Computed values

With DFT-PBEsol, we obtain for hexagonal Ag₅Pt (P6̄2m, hexagonal) a cell volume V (Z = 1) of 97.98 Å³.
With PET-OMAD-S (machine-learned potential), we obtain for tetragonal CdO (I4/m, tetragonal) a cell volume V of 306.9 Å³ and a number of formula units Z of 8.
With CHGNet 0.3.0 (machine-learned potential), we obtain for trigonal Zn₄Cd₃MgO₈ (P3m1, trigonal) a cell volume V of 225.4 Å³, a number of formula units Z of 1 and a volume per atom of 14.09 Å³.
With PET-OMat-S (machine-learned potential), we obtain for alpha-MnTe (P6₃/mmc, hexagonal) (remark: doubtful: it relaxed to a cell whose proportions differ from the given one's by over 8%) a cell volume V (4 atoms) of 93.00 Å³.
Calculations on LiCo4Be2B (I4/mmm) with DFT-r2SCAN yield a cell volume V (16 atoms) of 142.9 Å³.
With PET-OMAD-S+D3(BJ) (machine-learned potential), we obtain for orthorhombic CS₂ (Cmce, orthorhombic) (remark: doubtful: it relaxed to a cell whose proportions differ from the given one's by over 8%) a cell volume V of 271.8 Å³ and a number of formula units Z of 4.
Calculations on monoclinic RhLaB (P2₁/c, monoclinic) with DFT-r2SCAN yield a cell volume V (12 atoms) of 228.1 Å³ and a volume per atom of 19.01 Å³.
With DFT-HSE06, we obtain for trigonal CdBe₄Te₅ (P3m1, trigonal) a cell volume V of 492.2 Å³, a number of atoms in the cell of 20 and a volume per atom of 24.61 Å³.
With DFT-PBEsol, we obtain for rhombohedral HfPd₃Se₅ (R3, rhombohedral) a cell volume V (hexagonal axes, Z = 3) of 511.3 Å³.
Calculations on hexagonal ordered SrCo₃Al₀.₅Ga₁.₅ (P6̄m2, hexagonal) with DFT-r2SCAN yield a cell volume V (12 atoms) of 195.0 Å³ and a volume per atom of 16.25 Å³.
With DFT-r2SCAN, we obtain for orthorhombic Cr₂N (Pbcn, orthorhombic) a cell volume V of 125.2 Å³, a number of formula units Z of 4 and a volume per atom of 10.43 Å³.
Calculations on KTiO3 (C2/m) with DFT-HSE06 yield a cell volume V (Z = 4) of 246.1 Å³.
Calculations on tetragonal Ag₂La₄O (I4/mmm, tetragonal) with HSE12s yield a cell volume V of 390.1 Å³ and a number of atoms in the cell of 14.
With rSCAN, we obtain for cubic W (Fm3̄m, cubic) a cell volume V (4 atoms) of 64.93 Å³ and a volume per atom of 16.23 Å³.
With vdW-DF2, we obtain for orthorhombic SnAu₆Ag₂ (Imm2, orthorhombic) a cell volume V of 386.9 Å³ and a number of atoms in the cell of 18.
Calculations on KCaHf2O6 (Cmmm) with DFT-r2SCAN yield a cell volume V (20 atoms) of 271.9 Å³.